DFT results

At the r2SCAN+U level, wolframite-type iron(III) niobate (FeNbO4) shows a molar heat capacity at constant volume at 50 K of 10.8 J/(mol K), a molar heat capacity at constant volume at 100 K of 39.6 J/(mol K), a molar heat capacity at constant volume at 200 K of 87.6 J/(mol K), a molar heat capacity at constant volume at 298 K of 112.8 J/(mol K), a molar heat capacity at constant volume at 600 K of 138.0 J/(mol K) and a molar heat capacity at constant volume at 1000 K of 145.2 J/(mol K).

According to r2SCAN+rVV10, BaLa2S4 (space group I-42d) has a molar heat capacity at constant volume at 50 K of 51.8 J/(mol K), a molar heat capacity at constant volume at 100 K of 111.3 J/(mol K), a molar heat capacity at constant volume at 200 K of 153.3 J/(mol K), a molar heat capacity at constant volume at 298 K of 164.5 J/(mol K), a molar heat capacity at constant volume at 600 K of 172.2 J/(mol K) and a molar heat capacity at constant volume at 1000 K of 173.6 J/(mol K).

According to r2SCAN meta-GGA, Na2Zn(OH)4 (space group P21/c) has a molar heat capacity at constant volume at 50 K of 33 J/(mol K), a molar heat capacity at constant volume at 100 K of 84 J/(mol K), a molar heat capacity at constant volume at 200 K of 144 J/(mol K), a molar heat capacity at constant volume at 298 K of 176 J/(mol K), a molar heat capacity at constant volume at 600 K of 218 J/(mol K) and a molar heat capacity at constant volume at 1000 K of 236 J/(mol K).

According to r2SCAN+rVV10, NbMn2Se6 (space group C2/m, no. 12) has a molar heat capacity at constant volume at 50 K of 76.5 J/(mol K), a molar heat capacity at constant volume at 100 K of 152.1 J/(mol K), a molar heat capacity at constant volume at 200 K of 200.7 J/(mol K), a molar heat capacity at constant volume at 298 K of 213.3 J/(mol K), a molar heat capacity at constant volume at 600 K of 221.4 J/(mol K) and a molar heat capacity at constant volume at 1000 K of 223.2 J/(mol K).

Experimentally, LiBr(H2O) (phase not stated) has a heat capacity of 22.6 cal/(mol K) (278 to 368 K, mean over temperature range). According to r2SCAN meta-GGA, LiBr·H2O (space group Cmcm, no. 63) has a molar heat capacity at constant volume at 50 K of 23.5 J/(mol K), a molar heat capacity at constant volume at 100 K of 46.5 J/(mol K), a molar heat capacity at constant volume at 200 K of 70.0 J/(mol K), a molar heat capacity at constant volume at 298 K of 82.0 J/(mol K), a molar heat capacity at constant volume at 600 K of 97.0 J/(mol K) and a molar heat capacity at constant volume at 1000 K of 105.5 J/(mol K).

At the r2SCAN meta-GGA level, Cu4Al (space group P213) shows a molar heat capacity at constant volume at 50 K of 31.0 J/(mol K), a molar heat capacity at constant volume at 100 K of 73.5 J/(mol K), a molar heat capacity at constant volume at 200 K of 105.5 J/(mol K), a molar heat capacity at constant volume at 298 K of 115.5 J/(mol K), a molar heat capacity at constant volume at 600 K of 122.0 J/(mol K) and a molar heat capacity at constant volume at 1000 K of 124.0 J/(mol K).

According to r2SCAN meta-GGA, PrSbO4 (space group P21/c) has a molar heat capacity at constant volume at 50 K of 18.0 J/(mol K), a molar heat capacity at constant volume at 100 K of 48.0 J/(mol K), a molar heat capacity at constant volume at 200 K of 91.2 J/(mol K), a molar heat capacity at constant volume at 298 K of 114.6 J/(mol K), a molar heat capacity at constant volume at 600 K of 138.6 J/(mol K) and a molar heat capacity at constant volume at 1000 K of 145.8 J/(mol K).

At the r2SCAN meta-GGA level, VBa2S3F2 (space group Pnma, no. 62) shows a molar heat capacity at constant volume at 50 K of 56.0 J/(mol K), a molar heat capacity at constant volume at 100 K of 116.8 J/(mol K), a molar heat capacity at constant volume at 200 K of 166.4 J/(mol K), a molar heat capacity at constant volume at 298 K of 182.4 J/(mol K), a molar heat capacity at constant volume at 600 K of 195.2 J/(mol K) and a molar heat capacity at constant volume at 1000 K of 197.6 J/(mol K).